Computed values

Al4Cu3Ni5 [P3m1, No. 156] was studied in SevenNet-0 (machine-learned potential), where its volume of the unit cell (12 atoms) equals 142.7 Å³ and its volume per atom equals 11.89 Å³.

Within DFT (LDA), α-titanium [P6_3/mmc, No. 194] is found to have a volume of the unit cell of 32.36 Å³ and a number of atoms in the cell of 2.

HfTiAl [P63/mmc] was studied in DFT-PBEsol, where its volume of the unit cell (6 atoms) equals 107.0 Å³.

Mg3Zn2O5 [C2/m] was studied in rigid-ion Morse (force field), where its volume of the unit cell equals 186.7 Å³, its number of atoms in the cell equals 20 and its volume per atom equals 9.335 Å³.

Within optB88-vdW, In5P3Sb2 [R3m] is found to have a volume of the unit cell (hexagonal axes) of 920.1 Å³ and a number of atoms in the cell of 30.

NaPN2 [Fd-3m, No. 227] was studied in SCAN, where its volume of the unit cell equals 393.7 Å³, its number of formula units Z equals 8 and its volume per atom equals 12.30 Å³.

C3H6N8O6 [P-1, No. 2] was studied in r2SCAN+D3(BJ), where its volume of the unit cell (Z = 2) equals 449.6 Å³.

Zr8Ru3Pd [P4/mmm] was studied in DFT-r2SCAN, where its volume of the unit cell equals 231.6 Å³ and its number of atoms in the cell equals 12.

Within DFT-r2SCAN, PbS [P21/m] is found to have a volume of the unit cell of 1133 Å³ and a number of atoms in the cell of 20.

Zn2InBO3Br2 [R32, No. 155] was studied in DFT-r2SCAN, where its volume of the unit cell (hexagonal axes) equals 614.2 Å³ and its number of atoms in the cell equals 27.

Hg7MgSSe7 [P3m1, No. 156] was studied in r2SCAN+SOC, where its volume of the unit cell (16 atoms) equals 455.1 Å³ and its volume per atom equals 28.45 Å³.

Lu2Cu2O3HSeS [R-3m, No. 166] was studied in r2SCAN+D4, where its volume of the unit cell (hexagonal axes) equals 847.2 Å³ and its number of formula units Z equals 6.

AgNaN2O6 [R-3, No. 148] was studied in DFT-HSE06, where its volume of the unit cell (hexagonal axes, Z = 3) equals 395.9 Å³.

Within DFT-r2SCAN, aluminum tantalate [P-4m2, No. 115] is found to have a volume of the unit cell of 58.89 Å³ and a number of formula units Z of 1.

Within DFT-PBE, ordered CsCl0.8I0.2 [P4/mmm, No. 123] is found to have a volume of the unit cell of 460.4 Å³ and a number of atoms in the cell of 10.

Within DFT-r2SCAN, Ti2ZrC3 [Immm, No. 71] is found to have a volume of the unit cell (12 atoms) of 134.4 Å³.